## trigonal CsGeAsCl6 [P312]
r²SCAN+rVV10 results
hole effective mass in the ab plane: 25 m0
effective hole mass along the crystallographic c axis: 30 m0